DFT results

crystal & symmetry & method & result \\
\hline
Ir4ScSm & F-43m & DFT (PBEsol) & unit-cell volume 411.6 Å³; number of formula units Z 4 \\
HfMnLaO5 & C2 & r²SCAN+U & unit-cell volume 394.2 Å³; number of atoms in the cell 32 \\
Rh5Eu2B4 & Fmmm & r2SCAN meta-GGA & conventional cell volume 613.4 Å³; number of formula units Z 4; volume per atom 13.94 Å³ \\
RhYH4 & Cmcm & r2SCAN meta-GGA & unit cell volume 218.4 Å³; number of formula units Z 4 \\
Li2CsPSe4 & I-42m & r²SCAN+rVV10 & conventional cell volume 434.6 Å³; number of formula units Z 2 \\
CdI2-type GeI2 & P-3m1 & HSE06 hybrid DFT & cell volume (Z = 1) 119.3 Å³ \\
Be2Li3NaTe3S & Cm & HSE06 hybrid DFT & conventional cell volume 424.1 Å³; number of atoms in the cell 20 \\
Ti3ZrB2 & P-1 & r2SCAN meta-GGA & volume of the conventional unit cell 167.7 Å³; number of formula units Z 2; volume per atom 13.97 Å³ \\